1. La4NiIn3 (space group Pmm2): HSE unit-cell volume (8 atoms) 243.1 Å³, volume per atom 30.39 Å³
2. GaAl2B2Sb5 (space group R3m): MACE-MPA-0 (machine-learned potential) unit cell volume (hexagonal axes, 60 atoms) 1501 Å³, volume per atom 25.02 Å³
3. Ca2Cu7Ga3 (space group P2/m): r²SCAN unit cell volume (Z = 1) 186.5 Å³
4. RbCdAlF6 (space group F-43m): r²SCAN cell volume V (36 atoms) 534.6 Å³
5. CoNiIn2 (space group P4/mmm): PET-OMat-S (machine-learned potential) unit cell volume 61.90 Å³, number of formula units Z 1
6. Li4Zn3CdAs4 (space group P-43m): PET-OMAD-S (machine-learned potential) unit cell volume (12 atoms) 212.9 Å³
7. GdPd2Si (space group Pnma): r²SCAN cell volume V (Z = 4) 285.0 Å³, volume per atom 17.81 Å³
8. 4H-germanium carbide (space group P63mc): PET-OMat-S (machine-learned potential) volume of the unit cell 97.62 Å³, number of formula units Z 4, volume per atom 12.20 Å³